| compound | symmetry | system | theory | remark | result |
|---|---|---|---|---|---|
| Ag2NiSe4V | P-42m | - | r2SCAN+rVV10 | - | magnetization M 0.00 μ_B/atom |
| HfO4Zr | Pc | strontium at the hafnium position neighboring fluorine at the oxygen position, atomically ordered alloy | HSE06 | the host may rearrange around F_O–Sr_Hf(+2); the host may rearrange around F_O–Sr_Hf(+1) | (2+/+) CTL above the VBM 0.56 eV; (2+/+) CTL below the CBM 5.02 eV |
| titanite-type AlCaO5Ta | - | titanium at the tantalum position | HSE06 | - | (2+/+) CTL above the VBM 0.99 eV; (2+/+) CTL below the CBM 4.55 eV; (+/−) CTL above the VBM 1.30 eV; (+/−) CTL below the CBM 4.24 eV; (−/2−) CTL above the VBM 4.96 eV; (−/2−) CTL below the CBM 0.59 eV |
| Pu3Rb4Te8U | R-3m | - | r2SCAN+rVV10 | - | E_above_hull 0.0 meV/atom; energy of cohesion 3.94 eV per atom; mass per unit volume 6.26 g/cm³ |